DFT results

When CoCuAl4 intermetallic in R-3m, rhombohedral is calculated with revTPSS, the cell volume (hexagonal axes) is 273.4 Å³, the number of formula units Z is 3 and the volume per atom is 15.19 Å³.
We ran r²SCAN+D3(BJ)-ATM on Sr2MgSn intermetallic in Fm-3m, cubic and found that its unit cell volume (16 atoms) is 527.1 Å³.
We ran r2SCAN on Si5C in Cm and found that its unit-cell volume is 201.3 Å³ and its number of atoms in the cell is 12.
When K4BC7SCl in P3m1 is calculated with HSE06, the unit cell volume (14 atoms) is 295.0 Å³.
We ran rigid-ion Morse (force field) on the calcium strontium zirconium oxide CaSrZr2O6 in Cmmm, orthorhombic and found that its unit cell volume is 274.8 Å³ and its number of formula units Z is 2.
We ran r2SCAN on zircon-type yttrium arsenate in I4_1/amd, tetragonal and found that its volume of the unit cell (24 atoms) is 315.8 Å³ and its volume per atom is 13.16 Å³.
We ran HSE06 on the lithium cobalt tin sulfide Li4CoSn2S7 in C2, monoclinic and found that its volume of the conventional unit cell (Z = 2) is 604.4 Å³ and its volume per atom is 21.59 Å³.
When the copper chromium sulfide Cu2CrS4 in P-42m, tetragonal is calculated with rVV10, the unit cell volume (Z = 1) is 143.3 Å³.
We ran LDA on ordered BaSe0.75S0.25 in Pm-3m, cubic and found that its unit-cell volume is 269.4 Å³, its number of atoms in the cell is 8 and its volume per atom is 33.67 Å³.
We ran r2SCAN on Na2Ba4Sn7Sb2O24 in P-1, triclinic and found that its conventional cell volume (39 atoms) is 600.6 Å³.
We ran PET-OMat-S (machine-learned potential) on Cr2PAs in Pmn2_1, orthorhombic and found that its cell volume V is 106.8 Å³ and its number of formula units Z is 2.
When ordered Mg0.2Cd0.4Zn0.4O in C2/m, monoclinic is calculated with MACE-MPA-0 (machine-learned potential), the unit cell volume (20 atoms) is 230.3 Å³.
When ZnPbAsSb in Cc, monoclinic is calculated with PET-MAD-S 1.6 (machine-learned potential), the volume of the conventional unit cell (16 atoms) is 473.3 Å³.
We ran PBE on Pt2Hg3Sn in R3m and found that its conventional cell volume (hexagonal axes, Z = 3) is 414.7 Å³.
We ran r2SCAN on aluminum diboride (AlB2) in P6/mmm, hexagonal and found that its unit cell volume is 25.47 Å³ and its number of formula units Z is 1.
When Pb6S5Te in P2/m is calculated with PBEsol, the volume of the unit cell is 323.0 Å³, the number of formula units Z is 1 and the volume per atom is 26.92 Å³.